Task: estimate the PBEsol result for CoMnTe in F-43m, #216.
Answer: net magnetic moment 1.33 μB per atom

Q: What does r2SCAN+U give for CaThV2O8 in I-4?
A: The shear modulus is 55 GPa and the Young's modulus is 144 GPa.